Simulation summary

Crystal; Symmetry; Method; Remark; Result
rhombohedral Sc3Ga2N5; R-3m; DFT (r2SCAN); doubtful; "orientation-averaged phonon thermal conductivity at 300 K 8.674 W/mK; c-axis κ_lat at 300 K 5.404 W/mK; direction-averaged lattice contribution to the thermal conductivity at 300 K with every element isotopically pure 8.723 W/mK"
cubic Mg6VH16; Fm-3m; DFT (r2SCAN); -; "partial DOS of V 3d states at EF per eV and V atom 0.035; partial DOS of H 1s states at EF per eV and H atom 0.065"
Na2MgPt2O6; C2/m; hybrid DFT (HSE06); -; "calculated minimum direct energy gap 4.00 eV; calculated band-gap energy (incl. SOC) 3.66 eV; calculated direct band gap with SOC 3.86 eV"
NbSbO5; Cc; DFT-PBEsol; -; "modulus of rigidity 73 GPa; modulus of elasticity 184 GPa"